{"compound": "1L GaS on a ZrN (100) electrode", "method": "r2SCAN+rVV10", "remark": "the sheet didn't stay whole", "W_ad (unrelaxed) [J m⁻²]": 1.75, "vertical distance between the monolayer and the surface [Å]": 2.76, "contact work function [eV]": 2.15, "vacuum-level shift ΔE_vac upon sheet adsorption [eV]": 1.99}
{"compound": "IrNiCrW", "space_group": "Pmmm", "method": "r²SCAN", "first-neighbor distance r(Ni–Ir) [Å]": 2.61, "first-neighbor distance r(W–Cr) [Å]": 2.61}
{"compound": "ZrYAs", "space_group": "P4/nmm", "method": "r²SCAN", "unscreened intraband plasma energy [eV]": 3.51, "minimum principal-axis bare plasma energy ħω_p,min [eV]": 2.20, "lowest plasmon frequency [eV]": 16.61, "solar absorptance at zero transmittance [%]": 52, "T_vis of a 10 nm film [%]": 37, "spectral width of the hyperbolic regime [eV]": 0.00}
{"compound": "Ag3AsSe4", "space_group": "I-42m", "method": "r2SCAN+rVV10", "ε_2^inter(3 eV)": 9.5, "ε_2^inter(5 eV)": 5.4}
{"compound": "PbRb2O3", "space_group": "Cmc21", "system": "300 K", "method": "r²SCAN", "lattice thermal conductivity (κ_l) along [100] [W m⁻¹ K⁻¹]": 0.91, "b-axis lattice thermal conductivity [W m⁻¹ K⁻¹]": 0.88, "κ_L along c [W m⁻¹ K⁻¹]": 1.7}
{"compound": "SnY2LaN", "space_group": "P4/mmm", "method": "r²SCAN", "principal EFG component V_zz at the Sn site [×10²¹ V/m²]": 7.72, "η of the EFG at Sn": 0.00, "principal EFG component V_zz at the N site [×10²¹ V/m²]": -1.41, "η of the EFG at N": 0.00, "magnitude of e²qQ/h at the N site [MHz]": 0.699, "highest pure quadrupole resonance frequency of nitrogen [MHz]": 0.524}
{"compound": "ScPt2Si", "space_group": "Pnma", "method": "r²SCAN", "bulk elastic modulus [GPa]": 183}
{"compound": "Ba2ZnBiAs", "space_group": "P21/m", "system": "electrons", "method": "r2SCAN + spin-orbit coupling", "remark": "The undoped crystal's own electrons and holes change the coefficient by 10 μV/K or more up to 10¹⁹ per cm³ at 600 K and up to 10²⁰ at 900 K, and the second set's often at heavier doping and lower temperature too. Those values, of which some even have their sign reversed, hang on the gap, and on giving electrons and holes the same relaxation time. r2SCAN usually makes a gap too narrow. HSE06 gives these bands a gap of 0.57 eV", "peak relaxation-time-normalized power factor at room temperature [×10¹⁰ W/(m K² s)]": 18, "peak relaxation-time-normalized power factor at 600 K [×10¹⁰ W/(m K² s)]": 39, "peak relaxation-time-normalized power factor at 900 K [×10¹⁰ W/(m K² s)]": 56}
{"compound": "AlGaSi2As2 (10-10)", "space_group": "P63mc", "method": "r2SCAN+rVV10", "specific surface energy [J m⁻²]": 1.16}
{"compound": "MgInAlTe4", "space_group": "I-4", "system": "Mg vacancy", "method": "DD-RSH-CAM", "remark": "further charges may be stable", "(3+/2+) defect level above the top of the valence band [eV]": 0.06, "(3+/2+) defect level below the bottom of the conduction band [eV]": 2.45, "(2+/+) defect level above the top of the valence band [eV]": 0.17, "(2+/+) defect level below the bottom of the conduction band [eV]": 2.35, "(+/0) defect level above the top of the valence band [eV]": 0.46, "(+/0) defect level below the bottom of the conduction band [eV]": 2.06}
{"compound": "YbMn2Sb2", "space_group": "P-3m1", "method": "r²SCAN", "remark": "not the ground state", "lowest optical-branch frequency at the BZ center (negative for an imaginary mode) [1/cm]": 71.08}
{"compound": "Pt4RuSc5", "space_group": "P4/mmm", "method": "r²SCAN", "⟨V_Bader⟩(Sc) [Å^3]": 10.0, "⟨V_Bader⟩(Ru) [Å^3]": 23.2, "⟨V_Bader⟩(Pt) [Å^3]": 25.1}
{"compound": "CoHfSnO6", "space_group": "P-1", "method": "r2SCAN+U+rVV10", "largest atom-resolved magnetic moment [μ_B]": 1.00, "μ_0M_s [T]": 0.00, "energy of the lowest non-ferromagnetic order relative to the ferromagnetic state [meV per magnetic atom]": -13}
{"compound": "PN4H8At", "space_group": "P4/nbm", "method": "r2SCAN+rVV10", "calculated bandgap [eV]": 3.76}
{"compound": "MgTa3N4", "space_group": "P63/mmc", "system": "(20-21) surface", "method": "r²SCAN", "specific surface energy [J m⁻²]": 2.53}
{"compound": "Co3Zn", "space_group": "R-3m", "system": "(10-10) surface, 6.5 Å film", "method": "r²SCAN", "magnetic moment per atom [μ_B/atom]": 1.37}
{"compound": "Zn3Sr4", "space_group": "R-3m", "method": "r²SCAN", "ε_2^inter(3 eV)": 3.8, "ε_2^inter(5 eV)": 4.1}
{"compound": "Cu2HgTiSSe3", "space_group": "Cm", "system": "+4.5% shear strain between [001] and [010]", "method": "r²SCAN", "remark": "without LO-TO splitting", "maximum zone-center phonon frequency (no LO-TO splitting) [1/cm]": 391}
{"compound": "PbBi2S4 (100) with a Cr2AlC (0001) overlayer", "method": "r2SCAN+rVV10", "remark": "this method failed a lab check: work of separation", "ideal work of separation [J m⁻²]": 3.11}
{"compound": "SrLaPd4Sn2", "space_group": "P-6m2", "method": "r²SCAN", "unscreened intraband plasma energy [eV]": 5.29, "minimum principal-axis bare plasma energy ħω_p,min [eV]": 2.97, "lowest plasmon frequency [eV]": 11.21, "LSPR quality factor −ε′/ε″ (λ = 633 nm)": 0.13, "solar absorptance at zero transmittance [%]": 42, "T_vis of a 10 nm film [%]": 48}
{"compound": "SnIn2ZnSb4", "space_group": "Pmm2", "method": "PBEsol+D3(BJ)", "remark": "doubtful: it includes the strain energy of another functional's geometry", "energy per atom referenced to the I-42m atomic arrangement [meV atom⁻¹]": 17.32}
{"compound": "V2NbO6", "space_group": "P1", "method": "r2SCAN+U", "principal EFG component V_zz at the Nb site [×10²¹ V/m²]": 12.1, "η of the EFG at Nb": 0.49, "magnitude of e²qQ/h at the Nb site [MHz]": 93.3, "highest pure quadrupole resonance frequency of niobium [MHz]": 15.3}
{"compound": "ZB InAs", "system": "I_As, optimal growth conditions for forming the defect", "method": "r2SCAN+rVV10 with HSE06 band edges", "remark": "further charges may be stable", "energy of defect formation with the Fermi level at the gap centre [eV]": 0.48}
{"compound": "CaAgSbTe3", "space_group": "P21/m", "system": "Sn on Sb's site", "method": "r2SCAN+rVV10 with HSE06 band edges", "(0/-) defect level above the top of the valence band [eV]": 0.00, "(0/-) defect level below the bottom of the conduction band [eV]": 1.21}